According to r2SCAN, orthorhombic Hf₅TaRu₆ [Immm] has a plasma frequency of 4.14 eV, a Fermi-surface rms average of vF of 5.58 ×10⁵ m/s, a ρ0λ product of 18.1 ×10⁻¹⁶ Ω m², a lowest free-carrier plasma energy of 4.00 eV, a largest intraband plasma frequency of 4.40 eV and a ρ × λ (best axis) of 16.7 ×10⁻¹⁶ Ω m².
According to r2SCAN, rhombohedral BaPt₂CuZn₄ [R-3m] has a plasma frequency of 4.16 eV, a Fermi-surface rms average of vF of 4.72 ×10⁵ m/s, a ρ0λ product of 14.9 ×10⁻¹⁶ Ω m², a lowest free-carrier plasma energy of 2.93 eV, a largest intraband plasma frequency of 4.65 eV and a ρ × λ (best axis) of 12.0 ×10⁻¹⁶ Ω m².
According to r2SCAN, triclinic Ir₂Cu₂Zn₅ [P-1] has a plasma frequency of 4.81 eV, a Fermi-surface rms average of vF of 6.57 ×10⁵ m/s, a ρ0λ product of 14.7 ×10⁻¹⁶ Ω m², a lowest free-carrier plasma energy of 3.55 eV, a largest intraband plasma frequency of 5.49 eV and a ρ × λ (best axis) of 11.9 ×10⁻¹⁶ Ω m².
According to r2SCAN, rhombohedral CaMgCu₁₇ [R3m] has a plasma frequency of 5.59 eV, a Fermi-surface rms average of vF of 7.37 ×10⁵ m/s, a ρ0λ product of 12.3 ×10⁻¹⁶ Ω m², a lowest free-carrier plasma energy of 5.53 eV, a largest intraband plasma frequency of 5.69 eV and a ρ × λ (best axis) of 12.2 ×10⁻¹⁶ Ω m².
According to r2SCAN, Sc5Mg2Pd2In [P4/mbm] has a plasma frequency of 2.60 eV, a Fermi-surface rms average of vF of 2.85 ×10⁵ m/s, a ρ0λ product of 23.4 ×10⁻¹⁶ Ω m², a lowest free-carrier plasma energy of 1.92 eV, a largest intraband plasma frequency of 3.59 eV and a ρ × λ (best axis) of 15.1 ×10⁻¹⁶ Ω m².
At the r2SCAN level, orthorhombic YGa [Cmcm] shows a plasma frequency of 3.26 eV, a Fermi-surface rms average of vF of 4.29 ×10⁵ m/s, a ρ0λ product of 20.9 ×10⁻¹⁶ Ω m², a lowest free-carrier plasma energy of 2.62 eV, a largest intraband plasma frequency of 3.82 eV and a ρ × λ (best axis) of 15.1 ×10⁻¹⁶ Ω m².
According to r2SCAN, orthorhombic SrZnAl [Cmce] has a plasma frequency of 4.02 eV, a Fermi-surface rms average of vF of 5.06 ×10⁵ m/s, a ρ0λ product of 16.8 ×10⁻¹⁶ Ω m², a lowest free-carrier plasma energy of 3.65 eV, a largest intraband plasma frequency of 4.24 eV and a ρ × λ (best axis) of 15.1 ×10⁻¹⁶ Ω m².
According to r2SCAN, monoclinic Hf₃Pd₄As₄ [Pm] has a plasma frequency of 0.92 eV, a Fermi-surface rms average of vF of 2.69 ×10⁵ m/s, a ρ0λ product of 171 ×10⁻¹⁶ Ω m², a lowest free-carrier plasma energy of 0.66 eV, a largest intraband plasma frequency of 1.10 eV and a ρ × λ (best axis) of 106 ×10⁻¹⁶ Ω m².
At the r2SCAN level, Rh2HfGa [I4/mmm] shows a plasma frequency of 4.97 eV, a Fermi-surface rms average of vF of 7.77 ×10⁵ m/s, a ρ0λ product of 15.6 ×10⁻¹⁶ Ω m², a lowest free-carrier plasma energy of 1.94 eV, a largest intraband plasma frequency of 8.15 eV and a ρ × λ (best axis) of 5.89 ×10⁻¹⁶ Ω m².
According to r2SCAN, Y2CuAg [P4/mmm] has a plasma frequency of 4.71 eV, a Fermi-surface rms average of vF of 5.86 ×10⁵ m/s, a ρ0λ product of 13.2 ×10⁻¹⁶ Ω m², a lowest free-carrier plasma energy of 4.48 eV, a largest intraband plasma frequency of 4.82 eV and a ρ × λ (best axis) of 12.4 ×10⁻¹⁶ Ω m².
According to r2SCAN, rhombohedral Ti₃Pd₂Al₂ [R-3m] has a plasma frequency of 2.32 eV, a Fermi-surface rms average of vF of 3.27 ×10⁵ m/s, a ρ0λ product of 31.9 ×10⁻¹⁶ Ω m², a lowest free-carrier plasma energy of 2.23 eV, a largest intraband plasma frequency of 2.50 eV and a ρ × λ (best axis) of 29.6 ×10⁻¹⁶ Ω m².
At the r2SCAN level, LaMnCo2 [R-3m] shows a plasma frequency of 2.92 eV, a Fermi-surface rms average of vF of 2.39 ×10⁵ m/s, a ρ0λ product of 16.6 ×10⁻¹⁶ Ω m², a lowest free-carrier plasma energy of 1.45 eV, a largest intraband plasma frequency of 3.43 eV and a ρ × λ (best axis) of 12.6 ×10⁻¹⁶ Ω m².
According to r2SCAN, Co5Ni6Pd [Cmmm] has a plasma frequency of 6.00 eV, a Fermi-surface rms average of vF of 4.64 ×10⁵ m/s, a ρ0λ product of 9.29 ×10⁻¹⁶ Ω m², a lowest free-carrier plasma energy of 5.89 eV, a largest intraband plasma frequency of 6.11 eV and a ρ × λ (best axis) of 9.07 ×10⁻¹⁶ Ω m².
At the r2SCAN level, tetragonal Au₂ZrSn [P4/mmm] shows a plasma frequency of 5.12 eV, a Fermi-surface rms average of vF of 6.03 ×10⁵ m/s, a ρ0λ product of 12.1 ×10⁻¹⁶ Ω m², a lowest free-carrier plasma energy of 4.66 eV, a largest intraband plasma frequency of 5.95 eV and a ρ × λ (best axis) of 8.90 ×10⁻¹⁶ Ω m².
According to r2SCAN, tetragonal TiMnCu₄Zn₂ [P4/mmm] has a plasma frequency of 3.64 eV, a Fermi-surface rms average of vF of 3.73 ×10⁵ m/s, a ρ0λ product of 16.2 ×10⁻¹⁶ Ω m², a lowest free-carrier plasma energy of 2.55 eV, a largest intraband plasma frequency of 4.07 eV and a ρ × λ (best axis) of 13.7 ×10⁻¹⁶ Ω m².
According to r2SCAN, hexagonal Rh₃Al [P6₃/mmc] has a plasma frequency of 3.80 eV, a Fermi-surface rms average of vF of 3.16 ×10⁵ m/s, a ρ0λ product of 12.2 ×10⁻¹⁶ Ω m², a lowest free-carrier plasma energy of 3.67 eV, a largest intraband plasma frequency of 4.04 eV and a ρ × λ (best axis) of 10.1 ×10⁻¹⁶ Ω m².